Simulation summary

r²SCAN+rVV10 run on Cs2HgSnS4 (Pbca) finished: volume of the unit cell = 2163 Å³, number of atoms in the cell = 64
DFT-PBEsol run on orthorhombic CsCu2Br3 (Cmcm, no. 63) finished: volume of the unit cell (Z = 4) = 669.8 Å³, volume per atom = 27.91 Å³
revTPSS run on orthorhombic indium vanadate (Cmcm, no. 63) finished: volume of the unit cell (24 atoms) = 331.2 Å³
DFT-PBE run on orthorhombic CoCu (Cmmm, no. 65) finished: volume of the unit cell (Z = 2) = 46.50 Å³
MACE-MPA-0 (machine-learned potential) run on tetragonal KCuIn2Se4 (I-42m, no. 121) finished: volume of the unit cell = 490.0 Å³, number of formula units Z = 2
DFT-PBEsol run on fluorite-type lutetium dihydride (Fm-3m, no. 225) finished: volume of the unit cell = 122.3 Å³, number of formula units Z = 4
DFT-r2SCAN run on rhombohedral Cs2Pt3 (R-3m, no. 166) finished: volume of the unit cell (hexagonal axes, Z = 3) = 513.4 Å³, volume per atom = 34.23 Å³
DFT-r2SCAN run on monoclinic LaYSeS (Cm, no. 8) finished: volume of the unit cell = 197.5 Å³, number of formula units Z = 2
r²SCAN+U+rVV10 run on Co2Cl5 (C2/m) finished: volume of the unit cell (Z = 4) = 584.9 Å³
r²SCAN+rVV10 run on monoclinic Ge5SeS4 (P21/c, no. 14) finished: volume of the unit cell = 865.6 Å³, number of formula units Z = 4
DFT-PBEsol run on Zr2Mo2C3Si (P63mc) finished: volume of the unit cell = 201.5 Å³, number of atoms in the cell = 16
PBE+U run on Gd2Fe17B3 (R-3m) finished: volume of the unit cell (hexagonal axes, Z = 3) = 827.6 Å³
SevenNet-l3i5 (machine-learned potential) run on NaAgGaAlO4 (C2) finished: volume of the unit cell (Z = 6) = 641.9 Å³
r²SCAN+rVV10 run on monoclinic Pd3Se4 (C2/m, no. 12) finished: volume of the unit cell (Z = 2) = 270.9 Å³
DFT-r2SCAN run on Li2PtIn8 (P4/mmm) finished: volume of the unit cell = 249.6 Å³, number of formula units Z = 1, volume per atom = 22.69 Å³
PET-OMat-S+D3(BJ) (machine-learned potential) run on BCl3 (P63/m) finished: volume of the unit cell (8 atoms) = 214.0 Å³, volume per atom = 26.75 Å³